Crystal  Symmetry  Method  Total magnetic moment per atom [Bohr magnetons per atom]
LaZnPO  No. 166  r2SCAN  0.00
Rb2PdI4  No. 123  r2SCAN+rVV10  0.00
Pb2V2O7  No. 15  r2SCAN+rVV10  0.00
cubic Li3Bi  Fm-3m  r2SCAN+rVV10  0.00